First-principles data

r2SCAN+U run on Rb2Ni(H2P2O7)2·2H2O (space group P-1), (100) surface, ending in O over H, from the bulk band edges finished: conduction band minimum below the vacuum level = 1.64 eV